Calculated properties

Pt6Ge2Si (space group #174) / PET-OMat-S (machine-learned potential) / cell volume V 140.3 Å³ / number of atoms in the cell 9 / volume per atom 15.59 Å³
Ge3P4 (space group #215) / r²SCAN / conventional cell volume 143.3 Å³ / number of atoms in the cell 7 / volume per atom 20.47 Å³
Li6S2Se (space group #139) / optB88-vdW / volume of the unit cell 299.7 Å³ / number of formula units Z 2
ZrNbSe2Te2 (space group #156) / BEEF-vdW / volume of the unit cell 164.6 Å³ / number of atoms in the cell 6